With DFT (r2SCAN), we obtain for In4GeS4 (Pa-3, no. 205) a conduction-band Fröhlich electron–phonon coupling constant of 0.410, an electron polaron stabilization energy of 14 meV, a m*_pol (electron) of 0.18 mₑ, a dimensionless Fröhlich hole–phonon coupling constant of 1.00, a binding energy of the hole polaron of 34 meV and a polaron effective mass m_p* (holes) of 1.6 mₑ. With r2SCAN+rVV10 with HSE06 band edges, we obtain for an YFeO3(001)/MgF2(100) heterostructure an E_v(YFeO3) - E_v(MgF2) of 3.31 eV and an E_c(YFeO3) - E_c(MgF2) of -2.69 eV. With DFT (r2SCAN), we obtain for ZrNiBC (P4/nmm, no. 129) a reflectivity at 450 nm of 48 %, a reflectivity at 550 nm of 48 %, a reflectivity at 633 nm of 51 % and a reflectivity at 650 nm of 52 %. With DFT (r2SCAN), we obtain for PtRh2S4 (Fd-3m, no. 227) a cell volume per atom of 17.1 Å³/atom. Calculations on CsGaSnS4 (P2/c, no. 13) with r2SCAN+rVV10 yield a calculated Kane energy E_P of the lowest direct interband transition of 0.00 eV. With vdW-DF3-opt1, we obtain for ordered Hf0.5Zr0.5RuSb (P-4m2, no. 115) (-1.2% [110] uniaxial strain) a density of states within about 0.2 eV of the Fermi energy of 1.308 states/eV per atom, an energy relative to the unstrained structure of 1.473 meV per atom and a uniaxial stress (+ tensile, − compressive) of -1.865 GPa. With r2SCAN with HSE06 band edges, we obtain for a F atom occupying an O lattice site (F(O)) in ordered Cd0.2Zn0.8O (I-4m2, no. 119) (4f site at (0, 0.5, 0.06)) (remark: further charges may be stable) a (+/0) level relative to the valence band maximum of 1.86 eV and a (+/0) level's depth below the conduction band minimum of 0.02 eV. Calculations on Ba2RuBO6 (Fm-3m, no. 225) with hybrid DFT (HSE06) (remark: not the ground state) yield a frequency of the lowest Γ-point optical mode (negative values denote imaginary frequencies) of -732.6 1/cm. With PBEsol+DMFT, we obtain for VTeI (P2_1/m, no. 11) a maximum long-time d-shell magnetic moment in the paramagnetic phase of 2.219 μB and a max. instantaneous d moment of 2.654 μB. With DFT (r2SCAN), we obtain for Ti6CO2N3 (C2/m, no. 12) a volume-normalized absorption cross section of a small nanosphere in water (400–700 nm) of 40 μm²/μm³ and a volume-normalized absorption cross section of a small nanosphere in water (700–1350 nm) of 3.5 μm²/μm³. With PET-OMat-S (machine-learned potential), we obtain for Ti5Co (P4/mmm, no. 123) a G_H of 44.79 GPa, a polycrystalline Young's modulus (Hill) of 119.1 GPa, a C11 of 185.7 GPa, a C12 of 76.42 GPa, a C13 of 91.37 GPa and a C33 of 156.2 GPa. Calculations on Cr3AlC2 MAX phase (double counting: fixed, bands: pbesol, kelvin: 600) with PBEsol+DMFT at 600 K with a fixed double counting yield a magnetic-ion PDOS normalized to the total DOS at the poorer DMFT gap edge (0 when the gap is absent or determined by a wide band) of 0.00 %. Calculations on Y2NiRuZn (Imm2, no. 44) with DFT (r2SCAN) yield a C11 of 149 GPa, a C12 of 73.3 GPa, a C13 of 93.8 GPa, a C22 of 151 GPa, a C23 of 59.1 GPa and a C33 of 160 GPa. Calculations on Mn3SnO6 (Pc, no. 7) with r2SCAN+U yield an effective mass of electrons of 1.60 mₑ. Calculations on C17H17NO5 (P-1, no. 2) with r2SCAN+rVV10 shifted to the HSE06 gap yield a photon energy at which the direct absorption coefficient reaches 1 μm⁻¹ of 4.11 eV, a calculated absorption onset relative to the band gap of 0.03 eV, a photon energy at which the direct absorption coefficient reaches 10 μm⁻¹ of 4.16 eV, an absorption coefficient at 589 nm from direct transitions of 0.00 per μm and a theoretical maximum power conversion efficiency of a 0.5 μm thick solar cell from direct absorption of 0.0 %. With DFT (r2SCAN), we obtain for Mg2Pd2Au (C2/m, no. 12) a reflectivity at 450 nm of 48 %, a reflectivity at 550 nm of 57 %, a reflectivity at 633 nm of 66 % and a reflectivity at 650 nm of 68 %. With r2SCAN+U, we obtain for LiFe2F6 (P42nm) a bulk modulus K of 80 GPa. With r2SCAN+rVV10, we obtain for Ba4PdAg (C2/c, no. 15) a magnetization M of 0.07 μ_B/atom. With DFT (r2SCAN), we obtain for BaIrPdGa2 (P4/nmm, no. 129) a cell volume per atom of 20.6 Å³/atom. With DFT (r2SCAN), we obtain for RaAu2SnS4 (I222, no. 23) a ρ of 6.51 g cm⁻³ and a crystal binding energy relative to isolated atoms of 3.80 eV per atom. With r2SCAN + spin-orbit coupling, we obtain for holes in BaCa2(CO3)2F2 (Cmcm) a Seebeck coefficient α for a doping density of 1e+18/cm³ at 300 K of 720 μV K⁻¹, a Seebeck coefficient α for a doping density of 1e+19/cm³ at 300 K of 522 μV K⁻¹, a Seebeck coefficient α for a doping density of 1e+20/cm³ at 300 K of 326 μV K⁻¹ and a Seebeck coefficient α for a doping density of 1e+21/cm³ at 300 K of 142 μV K⁻¹. With r2SCAN+U shifted to the HSE06 gap, we obtain for NiCrV4O12 (P1, no. 1) a calculated absorption onset relative to the band gap of 0.07 eV, an absorption coefficient at 589 nm from direct transitions of 2.0 per μm and a theoretical maximum power conversion efficiency of a 0.5 μm thick solar cell from direct absorption of 28.0 %. Calculations on Mo2C on ZnSe(110) with r2SCAN with HSE06 band edges (remark: this method failed a lab check: a barrier's change between two contacts on one III–V crystal; this method failed a lab check: a barrier's change between two nitrides or other such compounds on Si or Ge) yield a barrier height Φ_Bn of 0.47 eV and a barrier height Φ_Bp of 1.82 eV. With DFT (r2SCAN), we obtain for WRuSi(210) (Pnma, no. 62) a workfunction of 4.83 eV. With r2SCAN+U, we obtain for Cu2MgV2O8 (C2/m, no. 12) an average partial charge on copper by Bader partitioning of 1.28 e, an average partial charge on magnesium by Bader partitioning of 1.77 e, an average partial charge on vanadium by Bader partitioning of 2.27 e and an average partial charge on oxygen by Bader partitioning of -1.11 e. Calculations on V2Fe3Ru3 (R3m, no. 160) with DFT (r2SCAN) yield a G-modulus of 114 GPa, a Young's modulus (Y) of 293 GPa, a ν of 0.29, a ρ of 9.17 g cm⁻³, a bulk modulus of elasticity of 228 GPa and a universal anisotropic index of 0.02. Calculations on a-TiO2–Bi2O3 (85.7 mol% TiO2, 14.3 mol% Bi2O3) with r2SCAN+rVV10 (remark: a learned potential made the glass) yield a clamped-ion relative permittivity of 5.61 and an ε(0) of 40.3. With DFT (r2SCAN), we obtain for CeRhAsN (P4/nmm, no. 129) a resistivity–mean free path product along the worst axis of 219 ×10⁻¹⁶ Ω m². With r2SCAN+rVV10, we obtain for CsNa2Sb (Pmmn) a magnitude of the Na quadrupole coupling constant of 4.71 MHz, a highest pure quadrupole resonance frequency of sodium of 2.36 MHz, a principal component of the electric field gradient at the antimony site of 5.65 ×10²¹ V/m², an antimony electric field gradient (EFG) asymmetry parameter of 0.08, a magnitude of the Sb quadrupole coupling constant of 74.2 MHz and a highest pure quadrupole resonance frequency of antimony of 22.2 MHz. With r2SCAN+rVV10, we obtain for SrLa2S2F4 (I4/mmm, no. 139) (under biaxial strain of +1% in the (001) plane) a cell volume per atom of 18.1 Å³/atom. With DFT (r2SCAN), we obtain for a Si atom occupying an Al lattice site (Si(Al)) (site 1 of 3) in Sr2MgAu3Al4 (C222, no. 21) (1 of 12 replaced) a density of states within about 0.4 eV of the Fermi energy of 0.441 states/eV per atom. With r2SCAN+U, we obtain for Sr2MnZrO6 (Fm-3m, no. 225) a distance between the nearest manganese and oxygen atoms of 1.90 Å, a distance between the nearest zirconium and oxygen atoms of 2.06 Å and a distance between the nearest strontium and oxygen atoms of 2.80 Å.